r²SCAN+rVV10 gives scandium sesquitelluride (Sc2Te3) (Immm, No. 71) a net moment m per formula unit of 0.00 μ_B.
hybrid DFT (HSE06) predicts that AgAlP2S3Se3 (P-3, No. 147) has a net moment m per formula unit of 0.00 μ_B.
rVV10 predicts that Mo4ReS9Te (Cm, No. 8) has a net moment m per formula unit of 0.42 μ_B.
r²SCAN+rVV10 predicts that CsAuBrCl2 (I4/mmm) has a net moment m per formula unit of 0.00 μ_B.
DFT (r2SCAN) gives half-Heusler PdSbY (F-43m, No. 216) a net moment m per formula unit of 0.00 μ_B.
DFT (r2SCAN) gives WNiP (P-62m) a net moment m per formula unit of 0.00 μ_B.
hybrid DFT (HSE06) predicts that CrO3Zn (R-3, No. 148) (remark: another spin order may be lower) has a net moment m per formula unit of 2.0 μ_B.
DFT (r2SCAN) gives AlLa3Pd3 (Cmcm, No. 63) a net moment m per formula unit of 0.00 μ_B.
r²SCAN+U gives CrF8Pb2Sr (P-1, No. 2) a net moment m per formula unit of 4.00 μ_B.
r²SCANh predicts that Cu17Ga9In9O36Rh (P3m1, No. 156) has a net moment m per formula unit of 0.00 μ_B.
DFT (r2SCAN) gives diindium selenide (In2Se) (P6_3/mmc, No. 194) a net moment m per formula unit of 0.00 μ_B.
r²SCAN+rVV10 gives GaIn5KPt3 (Pmmn, No. 59) a net moment m per formula unit of 0.00 μ_B.
DFT (r2SCAN) gives Ti4PdBi (C2/m) a net moment m per formula unit of 0.64 μ_B.
DFT (r2SCAN) gives Co4GeSi7 (Fd-3m, No. 227) a net moment m per formula unit of 0.00 μ_B.
DFT (r2SCAN) gives technetium(III) chloride (TcCl3) (R-3c, No. 167) a net moment m per formula unit of 0.00 μ_B.
hybrid DFT (HSE06) predicts that AcAlO3 (Pm-3m, No. 221) has a net moment m per formula unit of 0.00 μ_B.
WC gives La2Co3Ni (R-3m) (remark: other calculations of this phase find no net moment) a net moment m per formula unit of 1.37 μ_B.
DFT (r2SCAN) predicts that manganese hexafluorosilicate (MnSiF6) (Fm-3m, No. 225) has a net moment m per formula unit of 0.00 μ_B.
r²SCAN+rVV10 predicts that Hf4SSe7 (P3m1, No. 156) has a net moment m per formula unit of 0.00 μ_B.
DFT (r2SCAN) predicts that BiO3SeTa (P2_1/m, No. 11) has a net moment m per formula unit of 0.00 μ_B.
r²SCAN+U gives IrNi3O5 (Pca2_1, No. 29) a net moment m per formula unit of 0.00 μ_B.
r²SCAN+rVV10 predicts that HgAl2Se2 (P-3m1) has a net moment m per formula unit of 0.00 μ_B.
DFT (PBE) predicts that B4HfNi3 (P6_3/m, No. 176) has a net moment m per formula unit of 0.00 μ_B.
DFT (r2SCAN) gives IrLaO4 (P2_1/c, No. 14) (remark: the magnetic order is undecided) a net moment m per formula unit of 0.00 μ_B.